Calculated properties

Q: What does DFT (PBEsol) give for BaSrGe3 (Cmcm)?
A: The unit cell volume (20 atoms) is 549.6 Å³.

Q: What does DFT (r2SCAN) give for the chromium ruthenium silicide CrRuSi₂ (P2₁, monoclinic)?
A: The conventional cell volume (Z = 2) is 101.6 Å³.

Q: What does PET-OMAD-S (machine-learned potential) give for CsCl-type LaZn (Pm-3m)?
A: The volume of the unit cell (2 atoms) is 49.73 Å³.

Q: What does DFT (r2SCAN) give for MgCa₅Li₈Si₄N₁₂ (P2/m, monoclinic)?
A: The conventional cell volume is 327.6 Å³, the number of atoms in the cell is 30 and the volume per atom is 10.92 Å³.

Q: What does DFT (r2SCAN) give for Cd₂SeO (Cm, monoclinic)?
A: The unit cell volume is 335.0 Å³, the number of atoms in the cell is 16 and the volume per atom is 20.94 Å³.

Task: estimate the DFT (r2SCAN) result for the lanthanum yttrium oxide LaYO₃ (C2/m, monoclinic).
Answer: conventional cell volume (Z = 4) 301.5 Å³

Task: estimate the DFT (PBEsol) result for Y₃PdAg₂ intermetallic (P4/mmm, tetragonal).
Answer: unit-cell volume (Z = 1) 133.4 Å³ and volume per atom 22.23 Å³

Task: estimate the MACE-MPA-0 (machine-learned potential) result for MnPdP (P4/nmm).
Answer: conventional cell volume (6 atoms) 84.75 Å³ and volume per atom 14.12 Å³

Task: estimate the DFT (r2SCAN) result for the rubidium strontium cadmium fluoride RbSr₂CdF₈ (Pmmm, orthorhombic).
Answer: unit cell volume 198.6 Å³ and number of atoms in the cell 12

Q: What does WC give for LiAsF₆ (R3̄, rhombohedral)?
A: The cell volume V (hexagonal axes, Z = 3) is 270.5 Å³.

Q: What does hybrid DFT (HSE06) give for the terbium niobium silicide TbNbSi (P4/nmm, tetragonal)?
A: The unit cell volume (Z = 2) is 122.5 Å³.

Q: What does DFT (r2SCAN) give for the barium iridium phosphide BaIr₈P₄ (I4/m, tetragonal)?
A: The conventional cell volume (Z = 2) is 427.3 Å³ and the volume per atom is 16.44 Å³.

Q: What does hybrid DFT (HSE06) give for Cu₃POSe₃ (Cm, monoclinic)?
A: The volume of the conventional unit cell (16 atoms) is 309.6 Å³.

Q: What does SevenNet-l3i5 (machine-learned potential) give for the scandium aluminum nitride ScAl₃N₄ (P4̄3m, cubic)?
A: The conventional cell volume is 92.42 Å³ and the number of formula units Z is 1.

Q: What does rev-vdW-DF2 give for WCl4 (C2/m)?
A: The volume of the unit cell is 457.7 Å³ and the number of formula units Z is 4.

Task: estimate the HSE06+D3 result for PbH₃Br (Cmc2₁, orthorhombic).
Answer: unit cell volume 406.2 Å³ and number of atoms in the cell 20